* GaRuTi [I4mm, no. 107], ruthenium-99 Mössbauer spectra: r²SCAN Ru Mössbauer shift δ (w.r.t. Ru metal) -0.33 mm/s, Mössbauer quadrupole coupling of ruthenium -0.64 mm/s, Ru-site V_zz -8.21 ×10²¹ V/m², quadrupole asymmetry parameter for ruthenium 0.00
* CoIrRuTa [Pmmm, no. 47], ruthenium-99 Mössbauer spectra: r²SCAN Ru Mössbauer shift δ (w.r.t. Ru metal) -0.04 mm/s, Mössbauer quadrupole coupling of ruthenium 0.28 mm/s, Ru-site V_zz 3.56 ×10²¹ V/m², quadrupole asymmetry parameter for ruthenium 0.24
* Mn2O9Ra3Ru [R3m, no. 160], ruthenium-99 Mössbauer spectra: r²SCAN Ru Mössbauer shift δ (w.r.t. Ru metal) -0.29 mm/s, Mössbauer quadrupole coupling of ruthenium 1.33 mm/s, Ru-site V_zz 17.1 ×10²¹ V/m², quadrupole asymmetry parameter for ruthenium 0.30
* BiCuO5Ru [C2/c, no. 15], ruthenium-99 Mössbauer spectra: r²SCAN Ru Mössbauer shift δ (w.r.t. Ru metal) 0.08 mm/s, Mössbauer quadrupole coupling of ruthenium 0.40 mm/s, Ru-site V_zz 5.16 ×10²¹ V/m², quadrupole asymmetry parameter for ruthenium 0.20
* CoInRuTa [F-43m, no. 216], ruthenium-99 Mössbauer spectra: r²SCAN Ru Mössbauer shift δ (w.r.t. Ru metal) -0.22 mm/s, Mössbauer quadrupole coupling of ruthenium -0.04 mm/s, Ru-site V_zz -0.53 ×10²¹ V/m², quadrupole asymmetry parameter for ruthenium 0.00
* SrLaNiRuO6 [Pc], 99Ru Mössbauer spectrum: r²SCAN Ru Mössbauer shift δ (w.r.t. Ru metal) 0.02 mm/s, Mössbauer quadrupole coupling of ruthenium 0.06 mm/s, Ru-site V_zz 0.76 ×10²¹ V/m², quadrupole asymmetry parameter for ruthenium 0.96
* AlBa2O6Ru [R-3m, no. 166], ruthenium-99 Mössbauer spectra: r²SCAN Ru Mössbauer shift δ (w.r.t. Ru metal) 0.00 mm/s, Mössbauer quadrupole coupling of ruthenium 0.00 mm/s, Ru-site V_zz 0.061 ×10²¹ V/m², quadrupole asymmetry parameter for ruthenium 0.00
* RuS4Ti2 [C2/m, no. 12], ruthenium-99 Mössbauer spectra: r²SCAN Ru Mössbauer shift δ (w.r.t. Ru metal) -0.66 mm/s, Mössbauer quadrupole coupling of ruthenium 0.33 mm/s, Ru-site V_zz 4.31 ×10²¹ V/m², quadrupole asymmetry parameter for ruthenium 0.39